Computed values

cesium hexafluoroaluminate [I4/mmm, no. 139] was studied in DFT-PBEsol, where its cell volume (20 atoms) equals 398.7 Å³.
Within rev-vdW-DF2, S6 Se2 Sn3 Ta1 [Pm, no. 6] is found to have a cell volume (Z = 1) of 282.7 Å³.
fergusonite lanthanum niobate was studied in DFT-HSE06, where its cell volume (24 atoms) equals 334.6 Å³.
Within PET-MAD-S 1.6+D3(BJ) (machine-learned potential), ilmenite-type magnesium metagermanate is found to have a cell volume (hexagonal axes, 30 atoms) of 288.5 Å³ and a volume per atom of 9.615 Å³.
Within DFT-PBEsol, wurtzite InSb [P63mc] is found to have a cell volume of 138.7 Å³, a number of atoms in the cell of 4 and a volume per atom of 34.67 Å³.
neodymium vanadate [I41/amd, no. 141] was studied in PBE+U, where its cell volume equals 359.5 Å³ and its number of formula units Z equals 4.
TiSiO4 [F-43m] was studied in DFT-PBE, where its cell volume (24 atoms) equals 503.6 Å³.
Ni11NbO8(BO3)4 [C2/c] was studied in r2SCAN+U, where its cell volume equals 1361 Å³ and its number of formula units Z equals 4.
Within OFR2, permingeatite (Cu3SbSe4) is found to have a cell volume of 356.2 Å³, a number of atoms in the cell of 16 and a volume per atom of 22.26 Å³.
Within PET-OMat-S+D3(BJ) (machine-learned potential), iodyl fluoride [Cc, no. 9] is found to have a cell volume (Z = 4) of 259.1 Å³.
Within DFT-r2SCAN, Ca1 Cs2 O12 Pu3 [P-1, no. 2] is found to have a cell volume of 337.3 Å³ and a number of atoms in the cell of 18.
Al3 Co1 Cu2 Sc2 Zr1 [Amm2, no. 38] was studied in HISS+SOC, where its cell volume (18 atoms) equals 294.4 Å³.